Simulation summary

Formula	Symmetry	Functional	Cell volume V [Å³]	Number of formula units Z
Cd2SSe	P4/nmm	LDA	163.8	2